First-principles data

crystal & space group & system & functional & result \\
\hline
Rh5AgSn2 & P4/mmm & - & r2SCAN meta-GGA & ρ 11.47 g/cm3; signed distance to the hull of all other phases (positive above) 74 meV atom⁻¹; cohesive energy (E_coh) 4.79 eV atom⁻¹; density of states at the Fermi energy 0.79 per eV per atom \\
Ca2Mg3Pd4 & Cmce & - & r2SCAN meta-GGA & average Bader volume per Ca atom 14.3 Å³; average Bader volume per Mg atom 7.0 Å³; average Bader volume per Pd atom 32.0 Å³ \\
BaBi2O4 & R-3m & - & r²SCAN+rVV10 & energy separation between the two highest valence bands 0.00 eV \\
MgZr4N6 & C2/m & temperature: 300 & r2SCAN meta-GGA & lattice thermal conductivity along the most conductive direction at 300 K (BTE, r2SCAN) 5.73 W/m-K; κL (avg., isotopically pure, 300 K, r2SCAN-BTE) 4.63 W/m-K; Γ_4ph/Γ_total of heat-carrying phonons (r2SCAN, 300 K) 26 %; MFP below which phonons contribute 50% of κ_lat at 300 K (r²SCAN, BTE) 15.1 nm; κ_lat along the a axis at 300 K from the phonon Boltzmann equation in r2SCAN 5.04 W/m-K; lattice thermal conductivity along the b axis at 300 K (BTE, r2SCAN) 3.23 W/m-K \\